Simulation summary

Formula & Symmetry & System & Theory & Average U value from linear response theory [eV] & Average metal–ligand intersite Hubbard V from linear response [eV] & d-state share of the valence band edge calculated with PBEsol+U+V [%] \\
\hline
NiCoF6 & R-3 & element: Co & PBEsol+U+V & 8.01 & 1.26 & 9 \\
cubic BaReO3 & Pm-3m & element: Re & PBEsol+U+V & 4.17 & 1.19 & 43 \\